LiGaSnF6 (space group Pc) was studied in r2SCAN meta-GGA, where its total magnetic moment equals 0.00 μB per formula unit.